Calculated properties

compound & space group & theory & result \\
\hline
tetragonal AgTi$_2$ & I4/mmm & DFT (r2SCAN) & volume of the unit cell (Z = 2) 102.5 Å³ \\
triclinic VTi$_2$KO$_6$ & P-1 & r²SCAN+rVV10 & volume of the unit cell 260.2 Å³; number of atoms in the cell 20 \\
tetragonal InKH$_2$F$_4$ & I422 & PET-MAD-S 1.6 (machine-learned potential) & volume of the unit cell 229.8 Å³; number of atoms in the cell 16; volume per atom 14.36 Å³ \\
CsSb(BO3)2 & R-3 & hybrid DFT (HSE06) & volume of the unit cell (hexagonal axes) 436.2 Å³; number of formula units Z 3 \\
TaNi6Cu5 & P2/m & DFT-PBEsol & volume of the unit cell 135.5 Å³; number of formula units Z 1 \\
tetragonal ordered Sr$_{2.5}$Ca$_{0.5}$NBi & I4/mmm & PET-OMAD-S (machine-learned potential) & volume of the unit cell 536.9 Å³; number of atoms in the cell 20 \\
rhombohedral InMn$_6$O$_8$ & R-3m & PBE+U & volume of the unit cell (hexagonal axes) 686.2 Å³; number of formula units Z 3 \\
D019 YAl3 & P63/mmc & r²SCAN+D4 & volume of the unit cell 155.3 Å³; number of atoms in the cell 8; volume per atom 19.41 Å³ \\
trigonal Li$_5$B$_6$C$_6$ & P-31m & DFT (r2SCAN) & volume of the unit cell 136.7 Å³; number of atoms in the cell 17 \\
trigonal Zr$_3$Br$_2$Cl$_4$ & P3m1 & rev-vdW-DF2 & volume of the unit cell (Z = 1) 208.1 Å³ \\
orthorhombic ScYO$_3$ & Imma & optB88-vdW & volume of the unit cell 253.1 Å³; number of formula units Z 4 \\
tetragonal AgMn$_2$Nb$_3$ & P4/mmm & hybrid DFT (HSE06) & volume of the unit cell 92.54 Å³; number of formula units Z 1 \\
orthorhombic Zr$_2$SnBaO$_6$ & Amm2 & DFT-PBE & volume of the unit cell (20 atoms) 302.1 Å³; volume per atom 15.10 Å³ \\
cubic MnMg$_{15}$S$_{16}$ & Im-3m & r²SCANh & volume of the unit cell (Z = 2) 1127 Å³ \\
CrB-type ScSi & Cmcm & r²SCAN+D3(BJ)-ATM & volume of the unit cell 142.8 Å³; number of formula units Z 4; volume per atom 17.85 Å³ \\
LuHf2TaO8 & Fmm2 & DFT (r2SCAN) & volume of the unit cell (Z = 4) 551.0 Å³ \\